Computed values

r2SCAN + spin-orbit coupling run on Ba6PtRu2O12Cl2 (P-3m1) finished: orbital moments (spins along a, Pt) = -0.006 μB
r2SCAN + spin-orbit coupling run on ThCr2Si2-type Co2SrP2 finished: orbital moments (spins along c, Co) = 0.007 μB
r2SCAN + spin-orbit coupling run on cubic FeMnTiSb (F-43m) finished: orbital moments (spins along a, Ti) = -0.012 μB, orbital moments (spins along a, Mn) = 0.031 μB, orbital moments (spins along a, Fe) = 0.058 μB, orbital moments (spins along a, Sb) = -0.004 μB
r2SCAN + spin-orbit coupling run on orthorhombic CrCuK2Se4 (Fddd) finished: orbital moments (spins along c, Cu) = 0.005 μB, orbital moments (spins along c, Cr) = -0.014 μB, orbital moments (spins along b, Cu) = 0.007 μB, orbital moments (spins along b, Cr) = -0.012 μB
r2SCAN + spin-orbit coupling run on Sr2CrZrO6 (I4/m) finished: orbital moments (spins along c, Cr) = -0.004 μB
r2SCAN + spin-orbit coupling run on trigonal Ti3PoCl7 (P3m1) finished: orbital moments (spins along c, Ti) = -0.005 μB, orbital moments (spins along c, Po) = 0.012 μB, orbital moments (spins along a, Ti) = -0.032 μB, orbital moments (spins along a, Po) = 0.010 μB
r2SCAN + spin-orbit coupling run on tetragonal Al4Ru5Cr (P4/mmm) finished: orbital moments (spins along c, Cr) = 0.019 μB
r2SCAN + spin-orbit coupling run on rhombohedral Fe3MnTa2 (R-3m) finished: orbital moments (spins along c, Fe) = 0.045 μB, orbital moments (spins along a, Fe) = 0.058 μB
r2SCAN + spin-orbit coupling run on cubic MnCu3LiSe4 (P-43m) finished: orbital moments (spins along a, Cu) = 0.009 μB, orbital moments (spins along a, Mn) = 0.021 μB, orbital moments (spins along a, Se) = 0.007 μB
r2SCAN + spin-orbit coupling run on orthorhombic NiFe5Ti6 (Cmmm) finished: orbital moments (spins along b, Ni) = 0.034 μB, orbital moments (spins along c, Ni) = 0.033 μB
r2SCAN + spin-orbit coupling run on rhombohedral GaRhCo2Sc4 (R-3m) finished: orbital moments (spins along c, Co) = 0.050 μB, orbital moments (spins along a, Co) = 0.050 μB
r2SCAN + spin-orbit coupling run on rhombohedral Ni7Fe2Y3 (R-3m) finished: orbital moments (spins along c, Fe) = 0.055 μB
r2SCAN + spin-orbit coupling run on Sc2Mg3Co2 (Cmmm) finished: orbital moments (spins along b, Sc) = -0.005 μB, orbital moments (spins along b, Co) = 0.058 μB, orbital moments (spins along c, Sc) = -0.004 μB, orbital moments (spins along c, Co) = 0.048 μB
r2SCAN + spin-orbit coupling run on tetragonal Pd6TaTi (P4/mmm) finished: orbital moments (spins along c, Ti) = 0.023 μB
r2SCAN + spin-orbit coupling run on tetragonal Ga2Co2YB (P4/mmm) finished: orbital moments (spins along c, Co) = 0.023 μB, orbital moments (spins along c, B) = -0.003 μB, orbital moments (spins along a, Co) = 0.030 μB, orbital moments (spins along a, B) = 0.001 μB
r2SCAN + spin-orbit coupling run on cubic ZnFe3 (Pm-3m) finished: orbital moments (spins along a, Fe) = 0.045 μB
r2SCAN + spin-orbit coupling run on VCrFe6 (Pm-3) finished: orbital moments (spins along a, V) = -0.029 μB, orbital moments (spins along a, Cr) = -0.026 μB, orbital moments (spins along a, Fe) = 0.041 μB
r2SCAN + spin-orbit coupling run on orthorhombic CoZr (Pnma) finished: orbital moments (spins along a, Zr) = 0.001 μB
r2SCAN + spin-orbit coupling run on trigonal MoCrYO6 (P-31c) finished: orbital moments (spins along c, Cr) = -0.027 μB, orbital moments (spins along c, Mo) = -0.005 μB, orbital moments (spins along [1 −1 0], Cr) = -0.025 μB, orbital moments (spins along [1 −1 0], Mo) = -0.004 μB
r2SCAN + spin-orbit coupling run on cubic Cu3Ag4BaF12 (Im-3) finished: orbital moments (spins along a, Ag) = 0.006 μB, orbital moments (spins along a, Cu) = 0.048 μB
r2SCAN + spin-orbit coupling run on orthorhombic CrSr2N3 (Cmcm) finished: orbital moments (spins along c, Cr) = -0.010 μB, orbital moments (spins along a, Cr) = -0.004 μB
r2SCAN + spin-orbit coupling run on Mn2FeSnN (P4/mmm) finished: orbital moments (spins along c, Fe) = 0.071 μB, orbital moments (spins along c, N) = -0.001 μB, orbital moments (spins along a, N) = 0.003 μB
r2SCAN + spin-orbit coupling run on tetragonal Al2IrCo2FeHf2 (P-4m2) finished: orbital moments (spins along [1 −1 0], Fe) = 0.012 μB, orbital moments (spins along [1 −1 0], Ir) = 0.006 μB, orbital moments (spins along c, Fe) = 0.010 μB, orbital moments (spins along c, Ir) = 0.007 μB
r2SCAN + spin-orbit coupling run on tetragonal Al2CoFe (I4/mmm) finished: orbital moments (spins along a, Co) = 0.027 μB
r2SCAN + spin-orbit coupling run on tetragonal PtRhFe6 (P4/mmm) finished: orbital moments (spins along c, Rh) = 0.050 μB
r2SCAN + spin-orbit coupling run on tetragonal ZnCo2Mn (P4/mmm) finished: orbital moments (spins along c, Co) = 0.031 μB, orbital moments (spins along a, Co) = 0.041 μB
r2SCAN + spin-orbit coupling run on CoRhSb2 (Pmma) finished: orbital moments (spins along c, Co) = 0.077 μB, orbital moments (spins along b, Co) = 0.070 μB
r2SCAN + spin-orbit coupling run on orthorhombic Pt2V (Cmcm) finished: orbital moments (spins along b, V) = 0.043 μB, orbital moments (spins along b, Pt) = 0.001 μB, orbital moments (spins along a, V) = 0.057 μB, orbital moments (spins along a, Pt) = -0.010 μB
r2SCAN + spin-orbit coupling run on tetragonal CuNi14W (P4/mmm) finished: orbital moments (spins along c, Cu) = -0.002 μB, orbital moments (spins along a, Cu) = 0.002 μB
r2SCAN + spin-orbit coupling run on cubic GaPtPdNi (F-43m) finished: orbital moments (spins along [1 −1 1], Pd) = 0.011 μB, orbital moments (spins along [1 −1 1], Pt) = 0.027 μB, orbital moments (spins along [110], Pd) = 0.000 μB, orbital moments (spins along [110], Pt) = 0.012 μB
r2SCAN + spin-orbit coupling run on tetragonal Ni2Cr (I4/mmm) finished: orbital moments (spins along c, Ni) = 0.022 μB, orbital moments (spins along [1 −1 0], Ni) = 0.018 μB
r2SCAN + spin-orbit coupling run on tetragonal AuMnK2Br6 (I4/m) finished: orbital moments (spins along c, Mn) = 0.001 μB, orbital moments (spins along c, Au) = 0.188 μB, orbital moments (spins along [0.85 1 0], Mn) = 0.010 μB, orbital moments (spins along [0.85 1 0], Au) = 0.064 μB